{"compound": "double perovskite LiSm₂IrO₆", "method": "r2SCAN meta-GGA", "net non-4f magnetic moment [μB per formula unit]": 0.00}
{"compound": "orthorhombic calcium lanthanum copper sulfide (CaLaCuS₃)", "space_group": "Pnma", "method": "r2SCAN meta-GGA", "elastic constant C44 [GPa]": 33.1, "elastic constant C55 [GPa]": 45.8, "elastic constant C66 [GPa]": 22.6}
{"compound": "tetragonal LaScMg₆ intermetallic", "space_group": "P4/mmm", "method": "r2SCAN meta-GGA", "elastic constant C11 [GPa]": 94.1, "elastic constant C12 [GPa]": 1.2, "elastic constant C13 [GPa]": 29.5, "elastic constant C33 [GPa]": 59.5, "elastic constant C44 [GPa]": 43.0, "elastic constant C66 [GPa]": 15.5}
{"compound": "hexagonal tungsten sulfide (WS₂)", "space_group": "P-6m2", "system": "fluorine at the sulfur position (F_{S}), Wyckoff site 2h, x = 1/3, y = 2/3, z = 0.08", "method": "DD-RSH-CAM", "(+/0) defect level above the top of the valence band [eV]": 0.76, "(+/0) defect level below the bottom of the conduction band [eV]": 0.98, "(0/−) defect level above the top of the valence band [eV]": 1.64, "(0/−) defect level below the bottom of the conduction band [eV]": 0.10}
{"compound": "monoclinic manganese iron tin fluoride (Mn₃FeSn₂F₁₂)", "space_group": "C2", "method": "DFT (PBEsol)", "highest spin magnetic moment among all atomic sites [μB]": 4.326}
{"compound": "monoclinic CoPd₂ intermetallic", "space_group": "C2/m", "method": "r2SCAN meta-GGA", "per-atom electron population of the occupied Co(3d) states": 7.6, "occupied Co 3d band center relative to the Fermi level [eV]": -3.11, "per-atom electron population of the occupied Pd(4d) states": 9.3, "occupied Pd 4d band center relative to the Fermi level [eV]": -2.92}
{"compound": "monoclinic calcium lanthanum gallium sulfide (CaLaGa₃S₇)", "space_group": "P2₁", "method": "r2SCAN meta-GGA", "volume [Å^3/atom]": 24.0}
{"compound": "orthorhombic yttrium manganese telluride (Y₂MnTe₇)", "space_group": "Cmcm", "method": "r2SCAN+rVV10", "E_form [eV/atom]": -0.97}
{"compound": "monoclinic sodium cerium rhodium sulfide (Na₃CeRh₂S₆)", "space_group": "C2/m", "method": "r2SCAN meta-GGA", "convex hull distance ΔE_hull [meV atom⁻¹]": 72, "cohesive energy per atom [eV/atom]": 4.24, "theoretical density [g/cm^3]": 4.29}
{"compound": "trigonal Sr₃ZnGe₂O₈", "space_group": "P-3m1", "method": "r2SCAN meta-GGA", "mh* (ab plane) [m_e]": 1.6, "hole effective mass along c [m_e]": 3.3}
{"compound": "tetragonal Ta₄CrMn₃ intermetallic", "space_group": "P4/mmm", "method": "r2SCAN meta-GGA", "unscreened intraband plasma energy [eV]": 4.46, "minimum principal-axis bare plasma energy ħω_p,min [eV]": 3.92, "lowest plasmon excitation energy [eV]": 22.49, "absorptance averaged over the solar spectrum in the opaque limit [%]": 44, "daylight transmission at 10 nm thickness [%]": 13, "width of the energy range where the principal components of Re ε differ in sign [eV]": 0.00}
{"compound": "trigonal ordered PbHgSe₁.₅Te₀.₅", "space_group": "P3m1", "method": "r2SCAN+rVV10", "orientationally averaged effective hole mass (harmonic average) [m_e]": 0.523}
{"compound": "monoclinic lanthanum yttrium hafnium nitride (La₂YHfN₄)", "space_group": "P2/m", "method": "r2SCAN meta-GGA", "CIELAB lightness": 53, "a* value": -4, "b*": -5, "CIELAB chroma C*": 7}
{"compound": "FeSiO3", "space_group": "P21/c", "method": "r2SCAN+U", "convex hull distance ΔE_hull [meV atom⁻¹]": 0.0, "theoretical density [g/cm^3]": 3.97, "expt.": "density 4.068 g/cm³ (clinoferrosilite, calculated from unit cell, X-ray)"}
{"compound": "trigonal AlGeO₃", "space_group": "P-31m", "method": "DD-r2SCANH with spin-orbit coupling", "Eg^dir − Eg (DD-r2SCANH) [eV]": 0.00}
{"compound": "wurtz-kesterite Ag₂ZnSiS₄", "system": "+3% uniaxial strain parallel to [010]", "method": "HSE06 hybrid DFT", "volume [Å^3/atom]": 21.3}
{"compound": "trigonal HoCrTeO₆", "space_group": "P-31c", "method": "r2SCAN+U", "net non-4f magnetic moment [μB per formula unit]": 0.00}
{"compound": "γ-TiCu", "space_group": "P4/nmm", "method": "r2SCAN meta-GGA", "rigidity modulus [GPa]": 67.1, "Young's modulus (Y) [GPa]": 174, "Poisson's coefficient ν": 0.30, "theoretical density [g/cm^3]": 6.56, "B [GPa]": 145, "AU": 0.68, "expt.": "TiCu (amorphous): Young's modulus 96.7 GPa (293 K), Poisson's ratio 0.36 (293 K); TiCu (amorphous): density 6.25 g/cm³"}
{"compound": "rhombohedral ordered LiSn₀.₅Ge₀.₅Br₃", "space_group": "R3", "method": "DFT (PBEsol)", "E_form [eV/atom]": -1.14}
{"compound": "La3IrIn", "space_group": "Cmmm", "method": "r2SCAN meta-GGA", "small-sphere absorption in water over the 400–700 nm range [μm²/μm³]": 17, "small-sphere absorption in water over the 700–1350 nm range [μm²/μm³]": 5.6}
{"compound": "orthorhombic gold tin antimonide (Au₁₂Sn₃Sb)", "space_group": "Fmm2", "method": "DFT (PBEsol)", "average DOS within approximately ±0.4 eV of the Fermi level [states/eV per atom]": 0.277}
{"compound": "orthorhombic Sc₂HfPd₅ intermetallic", "space_group": "Pbam", "method": "r2SCAN meta-GGA", "density of states at the Fermi level [per eV per atom]": 0.54}
{"compound": "tetragonal lanthanum cobalt platinum nitride (La₂CoPtN)", "space_group": "P4/mmm", "method": "r2SCAN + SOC", "orbital magnetic moment of cobalt with spins along the b axis [μB]": 0.069, "orbital magnetic moment of nitrogen with spins along the b axis [μB]": 0.002, "orbital moment per Co atom (M ∥ a) [μB]": 0.067, "orbital moment per N atom (M ∥ a) [μB]": 0.002}
{"compound": "Bi3SCl7", "space_group": "P3m1", "method": "r2SCAN+rVV10", "convex hull distance ΔE_hull [meV atom⁻¹]": 43, "cohesive energy per atom [eV/atom]": 2.89, "theoretical density [g/cm^3]": 4.57, "formation energy E_f calculated with spin–orbit coupling (SOC) [eV/atom]": -0.968}
{"compound": "tetragonal Ca₅Cu₂Au intermetallic", "space_group": "I4/mcm", "method": "r2SCAN meta-GGA", "small-sphere absorption in water over the 400–700 nm range [μm²/μm³]": 47, "small-sphere absorption in water over the 700–1350 nm range [μm²/μm³]": 4.8}
{"compound": "monoclinic mercury zinc selenide (HgZn₂Se₃)", "space_group": "Cc", "method": "r2SCAN+rVV10", "theoretical min. direct gap [eV]": 0.87}
{"compound": "Sc2GeC", "space_group": "P63/mmc", "method": "r2SCAN meta-GGA", "bulk modulus K [GPa]": 109}
{"compound": "NiMn(SeO4)2", "space_group": "P-3m1", "system": "(0001) surface, ending in O over half a plane of Mn and Se", "method": "r2SCAN+U", "average surface stress (fxx + fyy)/2 (positive in tension) [N/m]": 0.5}
{"compound": "cubic barium calcium rhodium oxide (Ba₂CaRhO₆)", "space_group": "Fm-3m", "method": "r2SCAN meta-GGA", "convex hull distance ΔE_hull [meV atom⁻¹]": 0.0, "cohesive energy per atom [eV/atom]": 5.13, "theoretical density [g/cm^3]": 5.87}
{"compound": "La3Cu2Ge4", "space_group": "C2/m", "method": "r2SCAN meta-GGA", "volume [Å^3/atom]": 22.5}
{"compound": "orthorhombic Y₂Zn₂In intermetallic", "space_group": "Cmmm", "method": "r2SCAN meta-GGA", "unscreened intraband plasma energy [eV]": 4.29, "minimum principal-axis bare plasma energy ħω_p,min [eV]": 3.64, "lowest plasmon excitation energy [eV]": 12.81, "plasmonic quality factor −ε1/ε2 at 633 nm": 0.07, "absorptance averaged over the solar spectrum in the opaque limit [%]": 43, "daylight transmission at 10 nm thickness [%]": 34}
{"compound": "monoclinic cesium protactinium fluoride (Cs₂PaF₇)", "space_group": "C2/c", "system": "(001) slab, 3.5 Å slab", "method": "DFT (PBEsol)", "CBM depth below vacuum [eV]": 3.07}